When TiCo4Al3 in I4/mmm is calculated with SOGGA (remark: other calculations of this phase find no net moment), the net moment is 0.87 μB per formula unit.
When Be2MnCo in No. 225 is calculated with DFT (PBEsol), the net magnetic moment per formula unit is 3.04 μB.
We ran r2SCAN meta-GGA on LaThFe4Ge3Si in No. 38 (remark: the magnetic order is undecided) and found that its magnetic moment per formula unit is 0.00 μB.
We ran r2SCAN meta-GGA on Y2Zn15Al2 in No. 166 and found that its total spin moment per formula unit is 0.00 μB.
We ran r2SCAN+rVV10 on NaBeP in No. 194 and found that its net magnetic moment per formula unit is 0.00 μB.
We ran DFT-LDA on clinopyroxene LiCrGe2O6 in No. 14 (remark: in its own antiferromagnetic order) and found that its total spin moment is 0.00 μB per formula unit.
We ran r2SCAN meta-GGA on MnCo7Ga3Al3 in No. 146 and found that its net magnetic moment per formula unit is 0.00 μB.
When Er2Ir3Si5 in Ibam is calculated with DFT (PBE) (remark: 4f moments left out), the total magnetic moment is 0.00 μB/formula unit.